DFT results

Calculations on MgGa7 in Fm-3m with r²SCAN yield an unscreened plasma frequency of 9.71 eV, an rms Fermi velocity ⟨v_F²⟩^(1/2) of 13.4 ×10⁵ m/s and a ρ·λ of 7.37 ×10⁻¹⁶ Ω m².